First-principles data

According to r²SCAN, C11b Ti2Pd (evaluated at temperature T = 300 K) has a percentage ratio of third-order to harmonic forces under classical thermal sampling of 12, a percentage contribution of four-phonon processes to the scattering of heat-carrying phonons of 8 and a percentage contribution of tunneling to thermal conductivity of 1.
According to r2SCAN shifted to the HSE06 gap, foordite (SnNb2O6) has a computed absorption onset relative to the band gap of 0.13 eV, an energy at which direct absorption first reaches 10 per micrometre of 2.86 eV, a direct contribution to the absorption coefficient at 589 nm of 0.00 per μm and an ideal solar cell efficiency for a 0.5 μm thick absorber with direct absorption only of 9.3 %.
According to r²SCAN, LaMnSi2 [P21/m] has an intraband plasma frequency of 2.16 eV, a vF,rms of 2.67 ×10⁵ m/s, an electrical resistivity times electron MFP of 30.0 ×10⁻¹⁶ Ω m², a lowest Drude plasma frequency of 1.85 eV, a maximum plasma frequency of 2.46 eV and a ρλ along the most favorable axis of 24.6 ×10⁻¹⁶ Ω m².
At the r2SCAN with HSE06 band edges level, the V(O) defect in La3Mo4O16F [P-1] (2i position, fractional coordinates 0.45, 0.83, 0.0) (remark: further charges may be stable) shows an unpaired-electron count n_unp at a net charge of +2 of 0.00, an unpaired-electron count n_unp at a net charge of +1 of 1 and an unpaired-electron count n_unp at a net charge of 0 of 0.00.
According to r2SCAN + SOC, NiPd4Al [Cmmm] has a Ni orbital moment for magnetization along the b axis of 0.058 Bohr magnetons and a local orbital moment on Ni for spin quantisation along the a axis of 0.066 Bohr magnetons.
According to PBEsol, In3NAsSb [P3m1] (+0.5% uniaxial strain along [1-100]) (remark: doubtful) has an electron-phonon coupling strength λ of 0.418 and an electron mean free path at 300 K of 5.815 nm.
According to r2SCAN+U, CdSnVF6 [P-31c] has a separation of the two highest valence bands in the VBM spin channel of 0.00 eV and a magnitude of the VBM offset between spin channels of 2.31 eV.
According to r²SCAN, KDy(SeO4)2 [P-3] has a splitting of the top two valence bands of 0.00 eV.
According to HSE06+D3, CdGaPS [R3m] has a computed Eg of 2.3 eV.
According to r2SCAN+rVV10, Co(SO4)F [P-1] has a cell volume per atom of 12 Å³/atom.
At the r2SCAN+rVV10 level, LaSi3As5 [P1] shows a net magnetic moment μ of 0.0 Bohr magnetons per atom.
At the PBEsol level, the (11-20) BaRhPd2Ga4 surface [R-3m] (d_slab = 10.6 Å) shows a work function of 3.9 eV.
At the r2SCAN shifted to the HSE06 gap level, CsNaRuF6 [P312] shows a n(0) of 1.47, an ε∞ of 2.16, a 589 nm refractive index of 1.49, a birefringence Δn at long wavelengths of 0.006, a 589 nm birefringence of 0.009 and an energy at which direct absorption first reaches 1 per micrometre of 2.53 eV.
According to r2SCAN+U, monoclinic KFe(SO4)F has a net magnetic moment μ of 0.0 Bohr magnetons per atom.
According to r2SCAN+rVV10+SOC, K2PbF2Cl2 [I4/mmm] has a hole effective mass (harmonic mean over directions) of 0.559 m_e.
At the r²SCAN level, Sr2CaPt7Si2 [R-3m] shows an unscreened Drude ħω_p of 4.53 eV, a lowest principal unscreened plasma frequency of 3.50 eV, a localized surface plasmon resonance quality factor −ε1/ε2 at 633 nm of 0.71, a solar energy absorption of an opaque layer of 37 %, a visible light transmission (VLT) through a 10 nm film of 37 % and a width of the hyperbolic frequency range of 0.00 eV.
According to PBEsol, SrCoGa [P4/nmm] (remark: without LO-TO splitting) has a highest-frequency Γ mode without LO–TO splitting of 261 cm⁻¹.
According to r²SCAN, AgInHfS3 [Cmcm] has a CBM effective mass of 0.49 m_e.
According to LDA, CaIrRuSn2 [I-4m2] has a softest optical mode frequency at q = 0 (negative if unstable) of 60.43 cm⁻¹.
At the r2SCAN with HSE06 band edges level, the V(K) defect in K2Sn(NH2)6 [R-3] (at the chemical potentials of the host's decomposition phases) (remark: further charges may be stable) shows a ΔEf(q = 0) with the Fermi energy at the VBM of 2.41 eV and a ΔEf(q = -1) with the Fermi energy at the VBM of 4.17 eV.
At the r²SCAN level, LaYNiCu [F-43m] shows a number of electrons in occupied 3d states per Ni atom of 8.9, a nickel 3d band centre (filled states only, Fermi level at zero) of -1.73 eV, a number of electrons in occupied 3d states per Cu atom of 9.7 and a copper 3d band centre (filled states only, Fermi level at zero) of -3.22 eV.
At the r2SCAN+rVV10 level, C16H16N2S2 [P-1] shows a formation energy per atom of 0.0 eV per atom.
According to phonons alone in r2SCAN, at 300 K, Ac3GeSe2 [Immm] has an electron λ_mfp (300 K, r2SCAN) of 10.5 nm.
At the GW (G₀W₀@r2SCAN) level, Ca2CuO3 [Immm] shows a quasiparticle renormalization factor Z at the VBM of 0.69 and a Z_CBM of 0.66.
According to r²SCAN, V3GaCN [P-3m1] has a net magnetic moment μ of 0.0 Bohr magnetons per atom.
According to r²SCAN, YbCoC2 [Amm2] has an imaginary part of the interband dielectric function at 0.5 eV of 28, an imaginary part of the interband dielectric function at 0.75 eV of 25, an imaginary part of the interband dielectric function at 1 eV of 24, an imaginary part of the interband dielectric function at 1.25 eV of 18, an imaginary part of the interband dielectric function at 1.5 eV of 14 and an imaginary part of the interband dielectric function at 2 eV of 13.
According to r2SCAN+rVV10, the (110) RbLaSe4 surface [P4/nbm] has a surface formation energy of 0.4 J m-2.
At the r²SCAN level, monoclinic Gd2MoO6 shows a pressure derivative of the band gap of -24.7 meV/GPa, a computed dE_g/d ln V of 2.90 eV, a computed logarithmic volume derivative of the minimum direct bandgap of 2.92 eV, a normalized volume derivative of the magnetic moment, (V/M)(dM/dV) of 0.02 and a bulk modulus −V(∂P/∂V) of 117 GPa.
At the r²SCAN level, YSiBO5 [P3_1] shows a frequency of the strongest Raman-active phonon of 920 cm⁻¹, an integrated intensity of the strongest Raman line as a percentage of the total of 16, a scattering efficiency of the strongest Raman line of 17 ×10⁻⁹ per cm per sr, a Raman scattering efficiency dS/dΩ summed over all modes of 110 ×10⁻⁹ per cm per sr and a mean optical dielectric constant of 3.20.
According to PBEsol, In2Ga4PSb5 [P3m1] (remark: without LO-TO splitting) has a highest-frequency Γ mode without LO–TO splitting of 328 cm⁻¹.
According to r2SCAN+rVV10, CuSbS3 [P2_1/c] (temperature: 300) has a r2SCAN BTE lattice thermal conductivity along c at 300 K of 0.98 W m-1 K-1.
According to r²SCAN, NiAl3 [Pmmm] has a lattice parameter a of 2.783 angstrom, a lattice parameter b of 3.627 angstrom and a lattice parameter c of 5.446 angstrom.